Calculated properties

Task: estimate the r²SCAN+rVV10 result for RbPu₂SbS₈ (space group Cm, no. 8).
Answer: Bader partial charge averaged over Rb sites 0.82 e, Bader partial charge averaged over Pu sites 1.94 e, Bader partial charge averaged over Sb sites 1.26 e and Bader partial charge averaged over S sites -0.75 e

Task: estimate the rev-vdW-DF2 result for GeSn₃S₆Te₂ (space group P3m1, no. 156) (+2.25% shear strain between [11-20] and [1-100]) (remark: doubtful: the average over energy may be far from the value at the Fermi level itself, and can even change the other way).
Answer: DOS within ~0.4 eV of E_F 0.351 states/eV per atom

Task: estimate the r2SCAN meta-GGA result for the CuFe₂InSe₄ (110) surface (space group I4̄2m, no. 121) (top layer Se, then 2 Fe, from the bulk band edges).
Answer: surface ionisation energy 5.05 eV

Q: What does r2SCAN meta-GGA give for Ba3Ag2Sn4 (space group C2/m)?
A: The unscreened Drude plasma frequency ħω_p is 2.43 eV, the smallest principal value of unscreened ħω_p is 1.28 eV, the energy of the lowest-lying plasmon is 10.19 eV, the percentage of solar radiation absorbed by an opaque slab is 57 %, the luminous transmittance of a 10 nm thick film is 35 % and the width of the hyperbolic frequency range is 0.00 eV.

Q: What does r²SCAN+rVV10 give for Mg3ZnTe4 (space group P-43m) (at 300 K)?
A: The phonon frequency below which 50% of the heat is carried for a grain size of 100 nm is 50 cm⁻¹ and the phonon frequency below which 90% of the heat is carried for a grain size of 100 nm is 91 cm⁻¹.

Task: estimate the SevenNet-l3i5 (machine-learned potential) result for Pb₆IrO (space group P3̄1m, no. 162).
Answer: volume per atom 26.7 A^3/atom

Q: What does r2SCAN meta-GGA give for CaCu₂AgAs₂ (space group P3̄m1, no. 164)?
A: The reflectivity for light of wavelength 450 nm is 39 %, the reflectivity for light of wavelength 550 nm is 35 %, the reflectivity for light of wavelength 633 nm is 31 % and the reflectivity for light of wavelength 650 nm is 31 %.

Q: What does r²SCAN+U give for CaNi₂TeO₆ (space group R3, no. 146) (at 300 K)?
A: The phonon frequency below which 50% of the heat is carried is 66 cm⁻¹ and the phonon frequency below which 90% of the heat is carried is 143 cm⁻¹.

Q: What does r²SCAN+rVV10 give for hydrodresserite (BaAl₂(CO₃)₂(OH)₄·3H₂O)?
A: The theoretical direct gap E_g^dir is 6.03 eV.

Q: What does r²SCAN+rVV10 give for glassy tantalum silicon oxide (Si/(Ta+Si) = 0.28) (remark: a learned potential made the glass)?
A: The mass density (ρ) is 5.97 g/cm³.

Task: estimate the r2SCAN meta-GGA result for Ca₃Cu₂Al₉ (space group Immm, no. 71).
Answer: interband contribution to ε_2 at 0.5 eV 45, interband contribution to ε_2 at 0.75 eV 45, interband contribution to ε_2 at 1 eV 40, interband contribution to ε_2 at 1.25 eV 36, interband contribution to ε_2 at 1.5 eV 25 and interband contribution to ε_2 at 2 eV 25

Q: What does DFT (PBEsol) give for SbAsP₆ (space group R3, no. 146)?
A: The lowest ω_opt(Γ) (< 0 if imaginary) is 62.21 cm⁻¹.

Task: estimate the r2SCAN meta-GGA result for Pd₁₂Bi₃Sb (space group P4/mmm, no. 123).
Answer: Pd 4d partial density of states at the Fermi level per eV per Pd atom 0.72, Bi 6s partial density of states at the Fermi level per eV per Bi atom 0.060, Bi 6p partial density of states at the Fermi level per eV per Bi atom 1.13, Sb 5s partial density of states at the Fermi level per eV per Sb atom 0.050 and Sb 5p partial density of states at the Fermi level per eV per Sb atom 1.03

Q: What does r2SCAN meta-GGA give for Gd3Ni6Ga2 (space group Im-3m)?
A: The bare plasma frequency ω_pl is 1.99 eV, the √⟨v_F²⟩ is 2.62 ×10⁵ m/s, the ρ_0λ product is 34.5 ×10⁻¹⁶ Ω m² and the transport spin polarization is 8 %.

Q: What does r²SCAN+rVV10 give for C₁₄H₁₂Br₂S₃ (space group P2₁2₁2, no. 18)?
A: The Bader partial charge averaged over C sites is -0.04 e, the Bader partial charge averaged over H sites is 0.07 e, the Bader partial charge averaged over S sites is -0.03 e and the Bader partial charge averaged over Br sites is -0.12 e.

Q: What does HSE12s give for MnSiAl (space group P4₂/mmc, no. 131) (remark: doubtful; without LO-TO splitting)?
A: The maximum zone-center phonon frequency (no LO-TO splitting) is 395 cm⁻¹.

Q: What does r²SCAN+rVV10 give for the CaSnSe₂ (001) surface (space group P4/mmm, no. 123)?
A: The γ_surf is 0.46 J m-2.

Task: estimate the r²SCAN shifted to the HSE06 gap result for Ca2RhRuO6 (space group P21/c).
Answer: theoretical optical absorption onset relative to E_g 0.25 eV, optical absorption edge at 10 μm⁻¹ (direct transitions only) 1.57 eV, optical absorption coefficient for vertical transitions at a wavelength of 589 nm 41 per μm and η_max of an ideal 0.5 μm thick solar cell (direct transitions only) 27.8 %

Q: What does r²SCAN+rVV10 give for RbRe₂O₄F₇ (space group P2/c, no. 13)?
A: The energy above the ground-state hull is 0.0 meV/atom, the atomisation energy per atom is 4.83 eV/atom, the calculated density is 5.43 g/cm³ and the ΔH_f (incl. SOC) is -2.355 eV/atom.

Task: estimate the r²SCAN+SOC result for p-type conduction in Ba₂Ca₃Bi₄ (space group P2₁/c, no. 14) (remark: The undoped crystal's own electrons and holes change the coefficient by 10 μV/K or more up to 10¹⁸ per cm³ at 300 K, up to 10¹⁹ at 600 K and up to 10²⁰ at 900 K, and the second set's often at heavier doping and lower temperature too. Those values hang on the gap, and on giving electrons and holes the same relaxation time. r2SCAN usually makes a gap too narrow. HSE06 gives these bands a gap of 0.31 eV).
Answer: max. power factor/τ (T = 300 K) 6.2 ×10¹⁰ W/(m K² s), max. power factor/τ (T = 600 K) 11 ×10¹⁰ W/(m K² s) and max. power factor/τ (T = 900 K) 12 ×10¹⁰ W/(m K² s)

Task: estimate the r²SCAN+rVV10 result for Cs2PtSb2 (space group Cmcm).
Answer: theoretical lowest direct bandgap including spin-orbit interaction 0.91 eV

Task: estimate the r²SCAN+rVV10 result for ordered MoTe₁.₅Se₀.₅ (space group P6̄m2, no. 187).
Answer: ab-plane hole mass 0.83 mₑ and hole effective mass along c 30 mₑ

Q: What does r2SCAN meta-GGA give for CaBi₂PtO₆ (space group R3, no. 146) (remark: without LO-TO splitting)?
A: The maximum zone-center phonon frequency (no LO-TO splitting) is 660 cm⁻¹.

Task: estimate the DD-RSH-CAM result for ZnSbSe₂S (space group P1̄, no. 2).
Answer: theoretical direct band gap 1.295 eV

Task: estimate the r2SCAN meta-GGA result for CsBSe₂ (space group C2/c, no. 15).
Answer: E_g (r2SCAN, no SOC) 2.73 eV

Task: estimate the r2SCAN meta-GGA result for Ag₂Zn₃ (space group R3̄m, no. 166).
Answer: shortest Zn–Zn distance 2.68 Å and minimum silver–zinc bond distance d_min 2.77 Å

Task: estimate the r2SCAN meta-GGA result for Hf₃Mn₂Ga (space group P4/mmm, no. 123).
Answer: real part of the dielectric constant at a wavelength of 633 nm 16 and imaginary part of the relative permittivity at 633 nm 27

Task: estimate the r2SCAN meta-GGA result for SrCaAg2P2 (space group P-3m1).
Answer: theoretical energy gap 0.54 eV

Task: estimate the HSE06+SOC result for Y2SnSe4 (space group C2/m).
Answer: undoped Seebeck coefficient at 600 K -116 μV K⁻¹ and undoped Seebeck coefficient at 900 K -106 μV K⁻¹

Task: estimate the r²SCAN with hybrid band edges result for the 4H-SiC–a-La₀.₉Si₀.₁O₁.₅₅ interface (remark: a learned potential made the glass).
Answer: valence-band offset ΔE_v (hole barrier) 1.887 eV

Q: What does r²SCAN with HSE06 band edges give for a crystalline W₃ZrC₄ gate electrode on a-Al₂O₃, with 4.5 O/nm² at the interface (remark: a learned potential made the glass; doubtful)?
A: The Schottky barrier Φ_p is 4.122 eV.

Task: estimate the r2SCAN meta-GGA result for the (001) surface of SrGe2B2O8 (space group Pnma) (ending in Ge2O2 over O, from the bulk band edges).
Answer: surface ionisation energy 7.86 eV